## F-43m AlP(111)A/P-3m1 HfSe2(0001) interface
r2SCAN+rVV10 with HSE06 band edges results
VBO (AlP − HfSe2): 0.26 eV
CBO (AlP − HfSe2): 1.53 eV

## P42/mnm GeO2(100)/Fm-3m NaCl(100) interface
r2SCAN+rVV10 with HSE06 band edges results
VBO (GeO2 − NaCl): -1.97 eV
CBO (GeO2 − NaCl): -4.90 eV

## F-43m Li2AgSb(110)/Pnma Sb2Se3(100) interface
r2SCAN+rVV10 with HSE06 band edges results
VBO (Li2AgSb − Sb2Se3): 1.53 eV
CBO (Li2AgSb − Sb2Se3): 0.86 eV

## Fm-3m CaSe(100)/Pmn21 Cu2CdSiSe4(010) interface
r2SCAN+rVV10 with HSE06 band edges results
VBO (CaSe − Cu2CdSiSe4): 0.01 eV
CBO (CaSe − Cu2CdSiSe4): 1.28 eV

## Pnma MoO3(100)/I-42d ZnSnP2(110) interface
r2SCAN+rVV10 with HSE06 band edges results
VBO (MoO3 − ZnSnP2): -2.90 eV
CBO (MoO3 − ZnSnP2): -1.42 eV

## P-3m1 Ba5Ta4O15(0001)/Fm-3m PbS(100) interface
r2SCAN+rVV10 with HSE06 band edges results
VBO (Ba5Ta4O15 − PbS): -2.84 eV
CBO (Ba5Ta4O15 − PbS): 1.06 eV

## Pm-3m LaAlO3(110)/Fm-3m PbSe(110) interface
r2SCAN+rVV10 with HSE06 band edges results
VBO (LaAlO3 − PbSe): -2.56 eV

## P42/mnm MgF2(100) on Fm-3m HfO2(110), fit 2
r2SCAN+rVV10 with HSE06 band edges results
VBO (MgF2 − HfO2): -2.80 eV
CBO (MgF2 − HfO2): 1.40 eV

## F-43m BeTe(111)B/R-3m RbYS2(0001) interface
r2SCAN+rVV10 with HSE06 band edges results
VBO (BeTe − RbYS2): 1.90 eV
CBO (BeTe − RbYS2): 1.06 eV

## P3121 Se(10-10) on R3m InSe(0001)
r2SCAN+rVV10 with HSE06 band edges results
VBO (Se − InSe): 0.384 eV
CBO (Se − InSe): 0.835 eV

## Fm-3m PbSe(110) on Fm-3m CaF2(110)
r2SCAN+rVV10 with HSE06 band edges results
VBO (PbSe − CaF2): 5.13 eV

## P-3m1 CaMg2Bi2(0001)/R-3m CuAlO2(01-12) interface
r2SCAN+rVV10 with HSE06 band edges results
VBO (CaMg2Bi2 − CuAlO2): 2.76 eV